Calculated properties

## NH4Mo3S6·NH3 (space group #2)
r2SCAN+rVV10 results
magnetic moment: 0.00 μB per formula unit

## Ti5MoN6 (space group #189)
BEEF-vdW results
remark: another spin order may be lower
magnetic moment: 2.86 μB per formula unit

## CsZnF3 (space group P63/mmc)
r2SCAN results
magnetic moment per formula unit: 0.00 μB

## Y3GaI3 (space group #162)
PBE results
net moment: 0.00 μB/formula unit